Task: estimate the SevenNet-0 (machine-learned potential) result for wurtzite HgTe.
Answer: unit-cell volume (Z = 2) 148.1 Å³

Task: estimate the DFT (PBEsol) result for monoclinic Sc3GaN4 (P2_1/m).
Answer: unit-cell volume 172.5 Å³ and number of formula units Z 2

Task: estimate the DFT (PBEsol) result for tetragonal FeIr3Ga2 (P4/mmm).
Answer: unit-cell volume (6 atoms) 81.04 Å³

Q: What does r2SCAN+rVV10 give for trigonal ZrTe3 (P-3m1)?
A: The unit-cell volume is 387.2 Å³, the number of atoms in the cell is 12 and the volume per atom is 32.27 Å³.

Task: estimate the HISS result for Zr3Mn3Co3SiGe2 (Imm2).
Answer: unit-cell volume (24 atoms) 314.9 Å³

Task: estimate the r2SCAN+U result for monoclinic CuNi4O8 (C2/m).
Answer: unit-cell volume 263.9 Å³ and number of formula units Z 2

Task: estimate the r2SCAN+U+rVV10 result for rhombohedral TiO(SO3) (R-3m).
Answer: unit-cell volume (hexagonal axes) 523.4 Å³ and number of formula units Z 6

Q: What does DFT-LDA give for orthorhombic PtAlPb (Imma)?
A: The unit-cell volume is 226.8 Å³ and the number of atoms in the cell is 12.

Task: estimate the MACE-MPA-0 (machine-learned potential) result for monoclinic InGaAl2O6 (Cm).
Answer: unit-cell volume 223.2 Å³, number of formula units Z 2 and volume per atom 11.16 Å³

Q: What does r2SCAN+rVV10 give for NaSn2Sb2 (R-3m)?
A: The unit-cell volume (hexagonal axes) is 454.8 Å³ and the number of atoms in the cell is 15.

Q: What does r2SCAN meta-GGA give for tetragonal Th2SbN2 (I4/mmm)?
A: The unit-cell volume (10 atoms) is 228.1 Å³ and the volume per atom is 22.81 Å³.

Q: What does r2SCAN meta-GGA give for MgPdBi (F-43m)?
A: The unit-cell volume (12 atoms) is 269.8 Å³.

Task: estimate the PET-MAD-S 1.6 (machine-learned potential) result for orthorhombic CsPbBr3 (Amm2).
Answer: unit-cell volume (20 atoms) 813.5 Å³

Task: estimate the MACE-MPA-0 (machine-learned potential) result for GeSiO4 (Cmmm).
Answer: unit-cell volume 106.4 Å³, number of formula units Z 2 and volume per atom 8.870 Å³

Task: estimate the r2SCAN meta-GGA result for monoclinic OsP4H4 (C2/m).
Answer: unit-cell volume 212.8 Å³ and number of formula units Z 2

Q: What does r2SCAN+U give for Zn4Fe2O7 (P2/m)?
A: The unit-cell volume is 454.5 Å³ and the number of atoms in the cell is 26.

Task: estimate the PET-OMat-S (machine-learned potential) result for Mg2ScHg (I4/mmm).
Answer: unit-cell volume 350.3 Å³ and number of formula units Z 4

Task: estimate the r2SCAN meta-GGA result for monoclinic Cr3RuO6 (C2).
Answer: unit-cell volume 393.6 Å³ and number of atoms in the cell 40

Task: estimate the r2SCAN+U result for triclinic Ca4Fe9O17 (P1).
Answer: unit-cell volume 355.8 Å³ and number of formula units Z 1

Q: What does r2SCAN meta-GGA give for NaAlSe2 (I-42d)?
A: The unit-cell volume (Z = 4) is 418.7 Å³.

Q: What does r2SCAN+rVV10 give for triclinic Co2O2(SO4)·3H2O (P-1)?
A: The unit-cell volume is 613.4 Å³ and the number of formula units Z is 4.

Q: What does DFT-LDA give for NbMo (Cmmm)?
A: The unit-cell volume is 63.86 Å³ and the number of formula units Z is 2.

Q: What does rVV10 give for SrGe2Br6 (C2/m)?
A: The unit-cell volume is 580.4 Å³ and the number of atoms in the cell is 18.

Q: What does r2SCAN meta-GGA give for cubic Y2C3 (I-43d)?
A: The unit-cell volume (Z = 8) is 560.2 Å³.